{"compound": "Au₃Cu", "space_group": "Cmmm, No. 65", "method": "EAM (force field)", "cell volume [Å³]": 125.7, "number of atoms in the cell": 8}
{"compound": "LiVN₂", "space_group": "Fdd2, No. 43", "method": "r2SCAN+rVV10", "cell volume [Å³]": 281.6, "number of atoms in the cell": 32}
{"compound": "C₆H₁₂Cl₂HgN₄Se₃", "space_group": "P1̄, No. 2", "method": "r2SCAN+D3(BJ)", "cell volume [Å³]": 737.5, "number of atoms in the cell": 56}
{"compound": "Ir₄Bi₄TeS₃", "space_group": "R3, No. 146", "method": "HSE06 hybrid DFT", "cell volume (hexagonal axes) [Å³]": 734.0, "number of formula units Z": 3, "volume per atom [Å³]": 20.39}
{"compound": "NiAgIn", "space_group": "P3m1, No. 156", "method": "MACE-MPA-0 (machine-learned potential)", "cell volume (Z = 2) [Å³]": 99.22, "volume per atom [Å³]": 16.54}
{"compound": "Bi2Se2BrCl", "space_group": "Pm", "method": "optPBE-vdW", "cell volume [Å³]": 195.0, "number of atoms in the cell": 6, "volume per atom [Å³]": 32.50}
{"compound": "YGaO3", "space_group": "R-3c", "method": "MACE-MPA-0 (machine-learned potential)", "cell volume (hexagonal axes, 30 atoms) [Å³]": 341.3, "volume per atom [Å³]": 11.38}
{"compound": "Fe₄Pd₄Pt₅", "space_group": "I4/m, No. 87", "method": "DFT (PBEsol)", "cell volume (26 atoms) [Å³]": 363.4, "volume per atom [Å³]": 13.98}
{"compound": "SrAuGa₃", "space_group": "I4mm, No. 107", "method": "r2SCAN meta-GGA", "cell volume (Z = 2) [Å³]": 210.9}
{"compound": "Y₃V₂N₆", "space_group": "I4/mmm, No. 139", "method": "DFT (PBEsol)", "cell volume (22 atoms) [Å³]": 262.9}
{"compound": "rock-salt RbCl", "space_group": "Fm3̄m, No. 225", "method": "r2SCAN+rVV10", "cell volume (Z = 4) [Å³]": 280.6}
{"compound": "MgZrPdAg", "space_group": "F4̄3m, No. 216", "method": "HSE06 hybrid DFT", "cell volume (Z = 4) [Å³]": 290.9, "volume per atom [Å³]": 18.18}
{"compound": "Li16Ta2N8O", "space_group": "R-3", "method": "DFT (PBE)", "cell volume (hexagonal axes, 81 atoms) [Å³]": 789.0, "volume per atom [Å³]": 9.740}
{"compound": "Mn₂Pd₃Au₆", "space_group": "C2/m, No. 12", "method": "r2SCAN meta-GGA", "cell volume [Å³]": 359.8, "number of formula units Z": 2}
{"compound": "B2 PdCu", "space_group": "Pm3̄m, No. 221", "method": "DFT (PBEsol)", "cell volume (Z = 1) [Å³]": 25.99}
{"compound": "MgBe₂P₂", "space_group": "P3̄m1, No. 164", "method": "r2SCAN meta-GGA", "cell volume [Å³]": 71.35, "number of atoms in the cell": 5}
{"compound": "CuAlP₂Se₆", "space_group": "R3, No. 146", "method": "r2SCAN meta-GGA", "cell volume (hexagonal axes) [Å³]": 727.8, "number of atoms in the cell": 30}
{"compound": "Ti₄CO₂", "space_group": "Cmmm, No. 65", "method": "r2SCAN meta-GGA", "cell volume (14 atoms) [Å³]": 152.7}
{"compound": "Cu₂ZnGeTe₃S", "space_group": "Cm, No. 8", "method": "PET-OMAD-S (machine-learned potential)", "cell volume (Z = 2) [Å³]": 389.5}
{"compound": "CS₂", "space_group": "P4₂/mnm, No. 136", "method": "rVV10", "cell volume (Z = 2) [Å³]": 154.8, "volume per atom [Å³]": 25.80}
{"compound": "Bi₂SSe₂", "space_group": "C2/m, No. 12", "method": "rVV10", "cell volume [Å³]": 595.6, "number of formula units Z": 4, "volume per atom [Å³]": 29.78}
{"compound": "Ta₂NbGe₆", "space_group": "C222, No. 21", "method": "MACE-MPA-0 (machine-learned potential)", "cell volume [Å³]": 292.2, "number of formula units Z": 2, "volume per atom [Å³]": 16.23}
{"compound": "YBiO3", "space_group": "R-3", "method": "DFT (PBEsol)", "cell volume (hexagonal axes, 30 atoms) [Å³]": 456.7, "volume per atom [Å³]": 15.22}
{"compound": "CdSbSnBr", "space_group": "Pmmn", "method": "SevenNet-l3i5 (machine-learned potential)", "cell volume (8 atoms) [Å³]": 239.1}
{"compound": "Mn₂Ir", "space_group": "I4/mmm, No. 139", "method": "r2SCAN meta-GGA", "cell volume [Å³]": 84.78, "number of atoms in the cell": 6, "volume per atom [Å³]": 14.13}
{"compound": "GaAl2AsSb2", "space_group": "P3m1", "method": "r2SCAN meta-GGA", "cell volume [Å³]": 162.0, "number of atoms in the cell": 6}
{"compound": "CaIn2O4", "space_group": "C2/m", "method": "r2SCAN meta-GGA", "cell volume (Z = 2) [Å³]": 199.8}
{"compound": "HfO2", "space_group": "P42/nmc", "method": "r2SCAN meta-GGA", "remark": "doubtful", "cell volume (Z = 2) [Å³]": 66.56, "volume per atom [Å³]": 11.09}
{"compound": "PrSmMg₂Ag₄", "space_group": "P4/mmm, No. 123", "method": "DFT (PBE)", "cell volume [Å³]": 182.7, "number of atoms in the cell": 8}
{"compound": "Si₂SnGe", "space_group": "Cc, No. 9", "method": "HSE06 hybrid DFT", "cell volume (16 atoms) [Å³]": 383.0}
{"compound": "InGaCl₆", "space_group": "C2, No. 5", "method": "DFT-LDA", "cell volume [Å³]": 368.5, "number of formula units Z": 2, "volume per atom [Å³]": 23.03}
{"compound": "KAgBiCl6", "space_group": "C2", "method": "HSE06 hybrid DFT", "cell volume (18 atoms) [Å³]": 587.6}